zinc-blende ZnO
functional: AM05
cell volume V: 94.31 Å³
number of atoms in the cell: 8
volume per atom: 11.79 Å³

Y$_{3}$Te$_{4}$ (#139)
functional: r2SCAN
cell volume V: 460.2 Å³
number of atoms in the cell: 14
volume per atom: 32.87 Å³

TaSiC2 (P3m1)
functional: r2SCAN
cell volume V: 143.5 Å³
number of formula units Z: 3
volume per atom: 11.96 Å³

BaAgGe3 (Fmm2)
functional: PBEsol
cell volume V (20 atoms): 444.8 Å³

Al$_{2}$PAs (#6)
functional: GFN1-xTB (tight binding)
cell volume V (12 atoms): 257.5 Å³

LiYPtSn (#216)
functional: r2SCAN
cell volume V (16 atoms): 301.3 Å³

K$_{3}$OBr (#127)
functional: PBEsol
cell volume V: 275.1 Å³
number of formula units Z: 2

PdAuAl (#189)
functional: r2SCAN
cell volume V (9 atoms): 138.7 Å³

Mn$_{5}$Ni$_{8}$Sn$_{3}$ (#166)
functional: r2SCAN
cell volume V (hexagonal axes): 641.3 Å³
number of formula units Z: 3

ZnBeS$_{2}$ (#115)
functional: r2SCAN
cell volume V (Z = 1): 67.56 Å³

L12 Ni$_{3}$Pt
functional: PBE
cell volume V (4 atoms): 48.82 Å³
volume per atom: 12.20 Å³

CsSnS$_{3}$ (#2)
functional: r2SCAN+rVV10
cell volume V: 301.6 Å³
number of atoms in the cell: 10